Computed values

Task: estimate the DFT (PBE) result for Ba₂PSbO₆ (space group Fm-3m, cubic).
Answer: cell volume (Z = 4) 540.8 Å³ and volume per atom 13.52 Å³

Task: estimate the r²SCAN+rVV10 result for LiHf₂S₄ (space group Fd-3m, cubic).
Answer: cell volume 1142 Å³ and number of formula units Z 8

Task: estimate the MACE-MPA-0 (machine-learned potential) result for KRbGe₂O₃ (space group R-3m, rhombohedral).
Answer: volume of the unit cell (hexagonal axes) 437.2 Å³, number of atoms in the cell 21 and volume per atom 20.82 Å³

Q: What does PET-OMat-S (machine-learned potential) give for Mn₂Fe₄CoNi₂Pd₃ (space group Pmm2, orthorhombic)?
A: The unit cell volume is 155.9 Å³ and the number of atoms in the cell is 12.

Task: estimate the DFT (LDA) result for 3R-ZrCl2 (space group R3m).
Answer: unit cell volume (hexagonal axes) 181.8 Å³ and number of formula units Z 3

Q: What does MACE-MPA-0 (machine-learned potential) give for PtGeTe (space group Pca21)?
A: The unit-cell volume (Z = 4) is 254.1 Å³.

Task: estimate the DFT (PBE) result for fcc Fe (remark: not the ground state).
Answer: unit-cell volume 42.34 Å³ and number of atoms in the cell 4

Task: estimate the BEEF-vdW result for 1T-PtS₂ (remark: doubtful: it relaxed to a cell whose proportions differ from the given one's by over 8%).
Answer: cell volume V 64.77 Å³ and number of atoms in the cell 3

Q: What does DFT (PBE) give for NiMo₂O₇ (space group P2₁, monoclinic)?
A: The unit-cell volume is 347.0 Å³ and the number of formula units Z is 2.

Task: estimate the DFT (r2SCAN) result for La₂NiRhO₆ (space group P2₁/c, monoclinic).
Answer: unit-cell volume (Z = 2) 244.4 Å³

Task: estimate the rigid-ion Morse (force field) result for TiSiO4 (space group I41md).
Answer: unit cell volume (Z = 4) 226.2 Å³

Task: estimate the DFT (r2SCAN) result for NaCaNi₂H₆ (space group Fm-3m, cubic).
Answer: unit-cell volume 326.8 Å³, number of atoms in the cell 40 and volume per atom 8.170 Å³

Task: estimate the DFT (r2SCAN) result for RuSbO₄ (space group I4₁md, tetragonal).
Answer: unit cell volume 270.5 Å³ and number of atoms in the cell 24

Q: What does DFT (r2SCAN) give for NbFe₄Sn (space group F-43m, cubic)?
A: The unit cell volume is 338.9 Å³ and the number of formula units Z is 4.

Q: What does PET-OMat-S (machine-learned potential) give for rock-salt LaSb (space group Fm-3m)?
A: The volume of the conventional unit cell is 280.9 Å³ and the number of atoms in the cell is 8.

Q: What does PET-OMat-S (machine-learned potential) give for TiNiSi₄ (space group C2/m, monoclinic)?
A: The cell volume V (Z = 2) is 178.1 Å³.